First-principles data

Q: What does HSE give for monoclinic TbRuO4 [No. 14]?
A: The HSE06 mean altermagnetic band splitting is 0.047 eV.